Calculated properties

When Sn3PdO8 (space group R-3m, rhombohedral) is calculated with r²SCAN+U+rVV10, the volume of the conventional unit cell (hexagonal axes, Z = 3) is 437.8 Å³.
When Pd3AuW2 (space group Pmm2, orthorhombic) is calculated with MS-PBEl, the unit cell volume (6 atoms) is 90.26 Å³.
We ran PET-OMAD-S (machine-learned potential) on MoLa2O6 (space group I-42m, tetragonal) and found that its unit cell volume (18 atoms) is 303.3 Å³ and its volume per atom is 16.85 Å³.
We ran DFT-r2SCAN on Ni4CaSb2 (space group P4_2/mnm, tetragonal) and found that its unit cell volume (14 atoms) is 228.1 Å³.
When ilmenite-type calcium stannate is calculated with DFT-PBEsol, the conventional cell volume (hexagonal axes, Z = 6) is 400.0 Å³.
When Al5RuTi (space group P4/mmm, tetragonal) is calculated with DFT-PBEsol, the cell volume is 111.4 Å³ and the number of formula units Z is 1.
When CsB3H (space group I4/mmm) is calculated with DFT-PBEsol, the unit cell volume is 297.6 Å³, the number of formula units Z is 4 and the volume per atom is 14.88 Å³.
When CdLaSbO (space group P4/nmm, tetragonal) is calculated with DFT-r2SCAN, the volume of the conventional unit cell (8 atoms) is 185.2 Å³.
When Zn5Sb2Br4 (space group I-4, tetragonal) is calculated with r²SCAN+rVV10, the volume of the conventional unit cell (Z = 2) is 613.6 Å³.
When RbB2F7 (space group P1, triclinic) is calculated with DFT-r2SCAN, the volume of the conventional unit cell (10 atoms) is 143.1 Å³.
When Ta3Am2FrO10 (space group P4/mmm, tetragonal) is calculated with DFT-r2SCAN, the conventional cell volume is 242.4 Å³ and the number of atoms in the cell is 16.
We ran r²SCAN+rVV10 on gallium(III) sulfide (Ga2S3) (space group R-3m, rhombohedral) and found that its unit cell volume (hexagonal axes) is 282.9 Å³, its number of atoms in the cell is 15 and its volume per atom is 18.86 Å³.
When copper hydroxyfluoride (Cu(OH)F) (space group P2_1, monoclinic) is calculated with DFT-r2SCAN, the conventional cell volume (Z = 2) is 73.04 Å³ and the volume per atom is 9.130 Å³.
We ran rMS-RPBEl on AlPt3Hf2 (space group R-3m, rhombohedral) and found that its volume of the conventional unit cell (hexagonal axes, 18 atoms) is 299.5 Å³.
When hafnium titanate (HfTiO4) (space group Pmn2_1, orthorhombic) is calculated with PET-MAD-S 1.6+D3(BJ) (machine-learned potential), the volume of the unit cell (12 atoms) is 223.3 Å³.
When In4Co3 (space group R-3m, rhombohedral) is calculated with DFT-r2SCAN, the unit-cell volume (hexagonal axes, Z = 3) is 359.5 Å³.
We ran r²SCAN+rVV10 on TlSnBr3 (space group Cmcm) and found that its unit-cell volume (20 atoms) is 658.0 Å³ and its volume per atom is 32.90 Å³.
When ZnBa (space group Cmcm, orthorhombic) is calculated with DFT-r2SCAN, the unit cell volume (8 atoms) is 301.8 Å³.
When GeBi2Se2Te2 (space group Imm2, orthorhombic) is calculated with PET-OMAD-S (machine-learned potential), the unit cell volume is 419.7 Å³ and the number of atoms in the cell is 14.
We ran rigid-ion Morse (force field) on Ti3CaBa2O9 (space group Amm2, orthorhombic) (remark: doubtful) and found that its unit cell volume (30 atoms) is 370.6 Å³.
We ran SCC-DFTB (tight binding) on Ag (space group R-3m) and found that its cell volume V (hexagonal axes, 9 atoms) is 173.4 Å³.
When VNaTeO6 (space group P3, trigonal) is calculated with DFT-PBEsol, the unit cell volume is 115.9 Å³ and the number of atoms in the cell is 9.
When Mg5Zr2Rh3 (space group P4/mmm) is calculated with DFT-r2SCAN, the unit cell volume is 190.7 Å³ and the number of atoms in the cell is 10.
When InCdPS (space group R3m, rhombohedral) is calculated with r²SCAN0, the conventional cell volume (hexagonal axes) is 302.8 Å³ and the number of atoms in the cell is 12.
When CsRbGd2O4 (space group Pmmn) is calculated with DFT-r2SCAN, the cell volume is 294.6 Å³, the number of formula units Z is 2 and the volume per atom is 18.41 Å³.
We ran DFT-r2SCAN on AlCuTa (space group Amm2, orthorhombic) and found that its unit cell volume (Z = 8) is 344.4 Å³.
We ran MACE-MPA-0 (machine-learned potential) on CdZn2Te3 (space group P3m1) and found that its unit cell volume is 192.5 Å³ and its number of atoms in the cell is 6.
When InAlN2 (space group P3m1) is calculated with WC, the volume of the conventional unit cell is 51.64 Å³ and the number of atoms in the cell is 4.
We ran r²SCAN+rVV10 on B2NSb (space group P-6m2, hexagonal) and found that its conventional cell volume (Z = 1) is 62.39 Å³.
We ran SevenNet-l3i5 (machine-learned potential) on Mg11Co2 (space group I-43m, cubic) and found that its cell volume (52 atoms) is 1014 Å³ and its volume per atom is 19.50 Å³.
We ran DFT-r2SCAN on Ta3Hf2ScC6 (space group C2/m, monoclinic) and found that its cell volume V is 280.8 Å³ and its number of atoms in the cell is 24.
We ran DFT-PBEsol on anticotunnite lithium sulfide and found that its conventional cell volume is 168.4 Å³ and its number of atoms in the cell is 12.